compound	functional	remark	work function of the parted electrode [eV]	unrelaxed work of separation [J/m²]
amorphous Al2O3 covered by BaSn	DFT (r2SCAN)	a learned potential made the glass	2.36	1.57
amorphous HfO2 covered by VSi3	DFT (r2SCAN)	a learned potential made the glass	4.711	1.565